| Crystal | Space group | Theory | Result |
|---|---|---|---|
| NbGe2 | P6222 | r²SCAN | volume of the unit cell 145.5 Å³; number of formula units Z 3 |
| Ge4SnSSe4 | R3m | PBEsol | volume of the unit cell (hexagonal axes, 30 atoms) 667.6 Å³ |
| rhombohedral Cd<sub>3</sub>HgSb<sub>4</sub>P<sub>4</sub> | R3m | HISS | unit cell volume (hexagonal axes, 36 atoms) 842.4 Å³; volume per atom 23.40 Å³ |
| tetragonal intermetallic Ti<sub>5</sub>WRu<sub>4</sub> | P4/mmm | MACE-MPA-0 (machine-learned potential) | unit-cell volume (10 atoms) 148.5 Å³ |